Simulation summary

La2Rh2Zn3 (space group C2/m); r2SCAN; L* value: 77; colour parameter a*: 0.00; CIELAB b*: 2; C*: 2
Ca3MgRh (space group C2/m, #12); r2SCAN; elastic tensor component C11: 48.7 GPa; elastic tensor component C12: 12.9 GPa; elastic tensor component C13: 23.1 GPa; elastic tensor component C22: 55.4 GPa; elastic tensor component C23: 29.3 GPa; elastic tensor component C33: 41.8 GPa
Sr2P6O17 (space group P21, #4); r2SCAN; rigidity modulus: 27.0 GPa; E-modulus: 62.7 GPa; Poisson's ratio: 0.16; calculated density: 3.16 g/cm^3; bulk modulus B: 30.4 GPa; universal anisotropy factor AU: 0.41
cubic TiN (100) on a monoclinic MgWO4 (010) substrate; r2SCAN+rVV10 (remark: this method failed a lab check: work of separation); work of separation: 0.772 J m-2